Computed values

tetragonal MgMnPd14 (P4/mmm) | r2SCAN + spin-orbit coupling | spin magnetisation 0.36 T
tetragonal ScMg2Co (P4mm) | r2SCAN + spin-orbit coupling | spin magnetisation 0.09 T